formula	symmetry	functional	unit-cell volume (Z = 2) [Å³]
Re₃OsO	P-3m1, #164	r²SCAN	136.5